First-principles data

Q: What does r2SCAN give for Co3Pt2 [Fdd2]?
A: The spontaneous magnetization is 1.24 T and the degree of spin polarisation at the Fermi energy is -66 %.

Q: What does r2SCAN give for CoMnN [P4/mmm]?
A: The bulk modulus K is 162 GPa.

Q: What does HSE06 give for Zn3Hg2Te5 [R3m]?
A: The V/N is 31.5 Å³/atom.

Task: estimate the r2SCAN result for Na2BiInO4 [P2/m].
Answer: electron effective mass 0.60 m0

Task: estimate the r2SCAN+rVV10 result for Hg3SnTe2F6 [C2/m].
Answer: electron effective mass along [010] 0.30 m0, conduction-band effective mass at 4° from the a axis 0.59 m0 and effective electron mass at 4° to the ab-plane normal 0.93 m0

Task: estimate the WC result for InAu2Sb [Pm] (-1.5% [010] uniaxial strain).
Answer: N(E) within ~0.2 eV of E_F 0.402 states/eV per atom and average Fermi velocity 8.941 10⁵ m/s

Q: What does PBEsol+DMFT give for ZrNbPd12Sb2 [I4/mmm]?
A: The largest paramagnetic-state d-shell local moment at long times is 0.147 μ_B, the largest equal-time local magnetic moment of any d shell is 1.738 μ_B and the ratio of the quasiparticle effective mass to the band mass is 1.062.

Task: estimate the HSE06 result for Sr4RhO6 [R-3c].
Answer: calculated minimum direct band gap 1.47 eV

Task: estimate the r2SCAN result for Fe2CoInN [P4/mmm].
Answer: optical reflectivity R at 450 nm 48 %, optical reflectivity R at 550 nm 45 %, optical reflectivity R at 633 nm 46 % and optical reflectivity R at 650 nm 46 %

Q: What does HSE12 give for Pt3Ni5 [Cmmm]?
A: The largest atomic spin magnetic moment is 1.445 μ_B.

Q: What does r2SCAN+rVV10 give for Ag3ZrBr8 [R-3m]?
A: The net magnetic moment μ is 0.08 μB per atom.

Q: What does PBEsol give for a neutral La vacancy in BaLaTe2 [P63/mmc] (32-atom cell, μ_i = μ_i(pure element))?
A: The formation enthalpy is 2.27 eV.